First-principles data

As measured, Li2CuO2 (Immm) has a density of 3.68 g/cm³ (single crystal, X-ray diffraction). orthorhombic Li2CuO2 (lithium cuprate) (#71) was studied in r2SCAN, where its convex hull distance ΔE_hull equals 0.0 meV/atom, its cohesive energy of the solid equals 4.10 eV atom⁻¹ and its ρ equals 3.75 g/cc.
RbCeAuTe3 (Cmcm) was studied in r2SCAN+rVV10, where its convex hull distance ΔE_hull equals 11 meV/atom, its cohesive energy of the solid equals 3.88 eV atom⁻¹, its ρ equals 6.65 g/cc and its ΔEf with SOC equals -1.127 eV atom⁻¹.
Within r2SCAN+rVV10, rhombohedral Sr8AsP3I4 (#166) is found to have a convex hull distance ΔE_hull of 1 meV/atom, a cohesive energy of the solid of 3.88 eV atom⁻¹, a ρ of 4.15 g/cc and a ΔEf with SOC of -1.680 eV atom⁻¹.
Within r2SCAN, trigonal Rb2Pb2Ge2O7 (#164) is found to have a convex hull distance ΔE_hull of 0.0 meV/atom, a cohesive energy of the solid of 4.44 eV atom⁻¹, a ρ of 5.79 g/cc and a ΔEf with SOC of -1.726 eV atom⁻¹.
monoclinic C5H6N4O3 (#14) was studied in r2SCAN+rVV10, where its convex hull distance ΔE_hull equals 231 meV/atom, its cohesive energy of the solid equals 4.81 eV atom⁻¹ and its ρ equals 1.85 g/cc.
triclinic C12H9NO3S2 (#2) was studied in r2SCAN+rVV10, where its convex hull distance ΔE_hull equals 326 meV/atom, its cohesive energy of the solid equals 5.02 eV atom⁻¹ and its ρ equals 1.68 g/cc.
Within r2SCAN, orthorhombic NaPtPaSe3 (#63) is found to have a convex hull distance ΔE_hull of 32 meV/atom, a cohesive energy of the solid of 4.73 eV atom⁻¹, a ρ of 7.93 g/cc and a ΔEf with SOC of -1.272 eV atom⁻¹.
cubic KBiF6 (potassium hexafluorobismuthate) (#206) was studied in r2SCAN, where its convex hull distance ΔE_hull equals 0.0 meV/atom, its cohesive energy of the solid equals 3.44 eV atom⁻¹, its ρ equals 4.38 g/cc and its ΔEf with SOC equals -2.319 eV atom⁻¹.
monoclinic H3O2 (#15) was studied in r2SCAN+rVV10, where its convex hull distance ΔE_hull equals 103 meV/atom, its cohesive energy of the solid equals 3.41 eV atom⁻¹ and its ρ equals 1.52 g/cc.
monoclinic La2Cu2Ge (#12) was studied in r2SCAN, where its convex hull distance ΔE_hull equals 90 meV/atom, its cohesive energy of the solid equals 4.36 eV atom⁻¹ and its ρ equals 6.72 g/cc.
Within r2SCAN, cubic EuIrTlH6 (#216) is found to have a convex hull distance ΔE_hull of 26 meV/atom, a cohesive energy of the solid of 3.21 eV atom⁻¹, a ρ of 7.92 g/cc and a ΔEf with SOC of -0.371 eV atom⁻¹.
Within r2SCAN+U, monoclinic CaNi(SO4)2 (#12) is found to have a convex hull distance ΔE_hull of 15 meV/atom and a ρ of 3.32 g/cc.
Within r2SCAN+U, rhombohedral K2NiP2O6 (#166) is found to have a convex hull distance ΔE_hull of 86 meV/atom and a ρ of 3.45 g/cc.
Within r2SCAN, monoclinic K2NaBiF6 (#14) is found to have a convex hull distance ΔE_hull of 26 meV/atom, a cohesive energy of the solid of 3.87 eV atom⁻¹, a ρ of 4.13 g/cc and a ΔEf with SOC of -2.780 eV atom⁻¹.
Experiment gives Na3Mg(CO3)2Cl (Fd-3) a density of 2.38 g/cm³ (northupite, single crystal, natural crystals, suspension). Within r2SCAN, northupite (Na3Mg(CO3)2Cl) is found to have a convex hull distance ΔE_hull of 0.0 meV/atom, a cohesive energy of the solid of 5.02 eV atom⁻¹ and a ρ of 2.41 g/cc.
monoclinic Bi10O12(SeO4)3 (#5) was studied in r2SCAN, where its convex hull distance ΔE_hull equals 0.0 meV/atom, its cohesive energy of the solid equals 3.84 eV atom⁻¹, its ρ equals 7.86 g/cc and its ΔEf with SOC equals -1.053 eV atom⁻¹.
tetragonal Sm4Si2O7Se3 (#141) was studied in r2SCAN (remark: 4f levels left out), where its convex hull distance ΔE_hull equals 0.0 meV/atom and its ρ equals 6.52 g/cc.
monoclinic Li3Mg2TaO6 (#12) was studied in r2SCAN, where its convex hull distance ΔE_hull equals 16 meV/atom, its cohesive energy of the solid equals 5.54 eV atom⁻¹, its ρ equals 5.11 g/cc and its ΔEf with SOC equals -2.781 eV atom⁻¹.
monoclinic InGaTe3 (#14) was studied in r2SCAN+rVV10, where its convex hull distance ΔE_hull equals 37 meV/atom, its cohesive energy of the solid equals 3.00 eV atom⁻¹, its ρ equals 5.61 g/cc and its ΔEf with SOC equals -0.359 eV atom⁻¹.
Within r2SCAN+U+rVV10, trigonal CsCoSbCl6 (#149) is found to have a convex hull distance ΔE_hull of 72 meV/atom, a ρ of 2.97 g/cc and a ΔEf with SOC of -1.280 eV atom⁻¹.
monoclinic Na2SrCeS4 (#10) was studied in r2SCAN, where its convex hull distance ΔE_hull equals 31 meV/atom, its cohesive energy of the solid equals 4.40 eV atom⁻¹ and its ρ equals 3.38 g/cc.
Within r2SCAN, tetragonal CsRb2GeF7 (#127) is found to have a convex hull distance ΔE_hull of 0.0 meV/atom, a cohesive energy of the solid of 4.10 eV atom⁻¹ and a ρ of 4.30 g/cc.
Within r2SCAN, monoclinic Na4CuPd3O8 (#12) is found to have a convex hull distance ΔE_hull of 32 meV/atom, a cohesive energy of the solid of 3.80 eV atom⁻¹ and a ρ of 5.43 g/cc.
BaLa2Se4 (Pnma) was studied in r2SCAN+rVV10, where its convex hull distance ΔE_hull equals 6 meV/atom, its cohesive energy of the solid equals 5.45 eV atom⁻¹ and its ρ equals 5.61 g/cc.